First-principles data

Task: estimate the r²SCAN result for SnGaAg$_2$Sr [No. 107].
Answer: V$_{zz}$(Ga) 1.88 ×10²¹ V/m², EFG asymmetry (Ga) 0.00, magnitude of e²qQ/h at the Ga site 7.77 MHz, highest nuclear quadrupole resonance frequency of gallium 3.89 MHz, V$_{zz}$(Sn) 7.96 ×10²¹ V/m² and EFG asymmetry (Sn) 0.00

Q: What does r²SCAN give for Ca5PtAg2 [Pbam]?
A: The V$_{zz}$(Ag) is -1.60 ×10²¹ V/m² and the EFG asymmetry (Ag) is 0.66.

Q: What does r²SCAN give for Mg$_3$CaSiN$_4$ [No. 88]?
A: The V$_{zz}$(Ca) is 2.91 ×10²¹ V/m², the EFG asymmetry (Ca) is 0.92, the magnitude of e²qQ/h at the Ca site is 2.87 MHz, the highest nuclear quadrupole resonance frequency of calcium is 0.559 MHz, the V$_{zz}$(Si) is -1.35 ×10²¹ V/m² and the EFG asymmetry (Si) is 0.74.

Q: What does r²SCAN give for Pt$_5$Ge$_2$ [No. 15]?
A: The V$_{zz}$(Ge) is -7.96 ×10²¹ V/m², the EFG asymmetry (Ge) is 0.27, the magnitude of e²qQ/h at the Ge site is 37.7 MHz and the highest nuclear quadrupole resonance frequency of germanium is 6.25 MHz.

Task: estimate the r2SCAN+rVV10 result for Ba3PdAs4 [Immm].
Answer: V$_{zz}$(As) 24.6 ×10²¹ V/m², EFG asymmetry (As) 0.68, magnitude of e²qQ/h at the As site 185 MHz and highest nuclear quadrupole resonance frequency of arsenic 99.3 MHz

Task: estimate the r2SCAN+rVV10 result for CdYbFrTe$_3$ [No. 63].
Answer: V$_{zz}$(Fr) 10.7 ×10²¹ V/m², EFG asymmetry (Fr) 0.02, V$_{zz}$(Cd) -5.15 ×10²¹ V/m² and EFG asymmetry (Cd) 0.43

Q: What does r2SCAN+U give for Mn7FeO10Cl3 [Fm-3m]?
A: The V$_{zz}$(Fe) is 0.00 ×10²¹ V/m², the V$_{zz}$(Cl) is 5.78 ×10²¹ V/m², the EFG asymmetry (Cl) is 0.00, the magnitude of e²qQ/h at the Cl site is 11.4 MHz and the highest nuclear quadrupole resonance frequency of chlorine is 5.71 MHz.

Q: What does r²SCAN give for ZnNi$_4$La [No. 187]?
A: The V$_{zz}$(La) is 7.71 ×10²¹ V/m², the EFG asymmetry (La) is 0.00, the magnitude of e²qQ/h at the La site is 38.4 MHz, the highest nuclear quadrupole resonance frequency of lanthanum is 8.23 MHz, the V$_{zz}$(Zn) is -8.21 ×10²¹ V/m² and the EFG asymmetry (Zn) is 0.00.

Q: What does r2SCAN+rVV10 give for SiAs$_2$Te$_4$ [No. 166]?
A: The V$_{zz}$(Si) is 0.40 ×10²¹ V/m², the EFG asymmetry (Si) is 0.00, the V$_{zz}$(As) is 0.91 ×10²¹ V/m², the EFG asymmetry (As) is 0.00, the magnitude of e²qQ/h at the As site is 6.84 MHz and the highest nuclear quadrupole resonance frequency of arsenic is 3.42 MHz.

Q: What does r2SCAN+U give for RhCe$_4$Br$_5$ [No. 12]?
A: The V$_{zz}$(Rh) is -17.8 ×10²¹ V/m² and the EFG asymmetry (Rh) is 0.45.

Q: What does r2SCAN+U give for FeCoAc$_2$O$_6$ [No. 123]?
A: The V$_{zz}$(Ac) is 4.90 ×10²¹ V/m² and the EFG asymmetry (Ac) is 0.81.

Task: estimate the r²SCAN result for Co$_8$Mn$_3$Si$_5$ [No. 221].
Answer: V$_{zz}$(Mn) 0.63 ×10²¹ V/m², EFG asymmetry (Mn) 0.00, magnitude of e²qQ/h at the Mn site 4.99 MHz, highest nuclear quadrupole resonance frequency of manganese 1.50 MHz, V$_{zz}$(Co) 1.64 ×10²¹ V/m² and EFG asymmetry (Co) 0.00

Task: estimate the r2SCAN+rVV10 result for CdSb$_6$S$_8$I$_4$ [No. 2].
Answer: V$_{zz}$(Cd) -5.75 ×10²¹ V/m² and EFG asymmetry (Cd) 0.23

Task: estimate the r²SCAN result for AlIr$_5$Y$_2$B$_2$ [No. 127].
Answer: V$_{zz}$(Y) 7.28 ×10²¹ V/m², EFG asymmetry (Y) 0.57, V$_{zz}$(Al) 1.48 ×10²¹ V/m², EFG asymmetry (Al) 0.00, magnitude of e²qQ/h at the Al site 5.26 MHz and highest nuclear quadrupole resonance frequency of aluminum 1.58 MHz

Task: estimate the r2SCAN+rVV10 result for Sn$_2$Ba$_5$As$_6$ [No. 55].
Answer: V$_{zz}$(Sn) -6.24 ×10²¹ V/m² and EFG asymmetry (Sn) 0.60

Task: estimate the r²SCAN result for PdNiTi$_4$ [No. 123].
Answer: V$_{zz}$(Ni) -2.31 ×10²¹ V/m², EFG asymmetry (Ni) 0.00, magnitude of e²qQ/h at the Ni site 9.03 MHz, highest nuclear quadrupole resonance frequency of nickel 4.52 MHz, V$_{zz}$(Pd) -5.38 ×10²¹ V/m² and EFG asymmetry (Pd) 0.00

Task: estimate the r²SCAN result for Zn$_3$La$_2$Sr [No. 123].
Answer: V$_{zz}$(Sr) -2.95 ×10²¹ V/m², EFG asymmetry (Sr) 0.00, magnitude of e²qQ/h at the Sr site 21.7 MHz, highest nuclear quadrupole resonance frequency of strontium 3.62 MHz, V$_{zz}$(La) 3.18 ×10²¹ V/m² and EFG asymmetry (La) 0.00

Q: What does r²SCAN give for ZnPd$_6$Ni$_2$ [No. 69]?
A: The V$_{zz}$(Ni) is 4.55 ×10²¹ V/m², the EFG asymmetry (Ni) is 0.21, the magnitude of e²qQ/h at the Ni site is 17.8 MHz, the highest nuclear quadrupole resonance frequency of nickel is 8.97 MHz, the V$_{zz}$(Zn) is -0.97 ×10²¹ V/m² and the EFG asymmetry (Zn) is 0.08.

Task: estimate the r²SCAN result for ZrHfSc$_2$ [No. 160].
Answer: V$_{zz}$(Hf) 15.6 ×10²¹ V/m², EFG asymmetry (Hf) 0.00, magnitude of e²qQ/h at the Hf site 1268 MHz, highest nuclear quadrupole resonance frequency of hafnium 272 MHz, V$_{zz}$(Zr) 2.99 ×10²¹ V/m² and EFG asymmetry (Zr) 0.00

Q: What does r²SCAN give for CuRb$_2$AsO$_4$ [No. 11]?
A: The V$_{zz}$(Cu) is -9.40 ×10²¹ V/m², the EFG asymmetry (Cu) is 0.43, the magnitude of e²qQ/h at the Cu site is 50.0 MHz, the highest nuclear quadrupole resonance frequency of copper is 25.8 MHz, the V$_{zz}$(As) is -6.78 ×10²¹ V/m² and the EFG asymmetry (As) is 0.81.

Q: What does r²SCAN give for Pt$_4$YLa [No. 216]?
A: The V$_{zz}$(La) is 0.00 ×10²¹ V/m² and the V$_{zz}$(Y) is 0.00 ×10²¹ V/m².

Task: estimate the r²SCAN result for SnZn$_2$Pd$_4$Mg [No. 123].
Answer: V$_{zz}$(Mg) 0.06 ×10²¹ V/m², EFG asymmetry (Mg) 0.00, magnitude of e²qQ/h at the Mg site 0.299 MHz, highest nuclear quadrupole resonance frequency of magnesium 0.090 MHz, V$_{zz}$(Pd) 1.41 ×10²¹ V/m² and EFG asymmetry (Pd) 0.31

Q: What does r²SCAN give for CuZr$_3$Sc$_3$Te$_2$ [No. 189]?
A: The V$_{zz}$(Sc) is -2.17 ×10²¹ V/m², the EFG asymmetry (Sc) is 0.06, the magnitude of e²qQ/h at the Sc site is 11.5 MHz, the highest nuclear quadrupole resonance frequency of scandium is 2.47 MHz, the V$_{zz}$(Zr) is -5.85 ×10²¹ V/m² and the EFG asymmetry (Zr) is 0.69.

Task: estimate the r2SCAN+rVV10 result for C$_{18}$H$_{15}$ClN$_2$O$_2$S [No. 2].
Answer: V$_{zz}$(S) -1.55 ×10²¹ V/m², EFG asymmetry (S) 0.11, magnitude of e²qQ/h at the S site 2.60 MHz, highest nuclear quadrupole resonance frequency of sulfur 1.30 MHz, V$_{zz}$(Cl) 35.0 ×10²¹ V/m² and EFG asymmetry (Cl) 0.12